Computed values

Task: estimate the PBEsol, with HSE06's band energies result for PtS2 in P-3m1 (carriers: electrons).
Answer: size of the Seebeck coefficient with 10¹⁸ electrons per cm³, by that model 510 μV/K and electrons' density-of-states mass on HSE06's bands 1.94 mₑ